Simulation summary

According to HSE06, CuNaTe4Y2 (#160) has a calculated Eg (direct) of 1.92 eV.